Simulation summary

Calculations on C10H16CdN6NiO2 (C2/c, no. 15) with r2SCAN+rVV10 yield a modulus of rigidity (G) of 5.6 GPa, an E-modulus of 15.1 GPa, a lateral contraction ratio ν of 0.36, a D_calc of 1.90 g/cc, a bulk modulus B of 15.4 GPa and an A^U of 2.0.

With r2SCAN+rVV10, we obtain for Sb8Te9 (R-3m) a modulus of rigidity (G) of 21.0 GPa, an E-modulus of 51.9 GPa, a lateral contraction ratio ν of 0.24, a D_calc of 6.37 g/cc, a bulk modulus B of 30.2 GPa and an A^U of 2.0.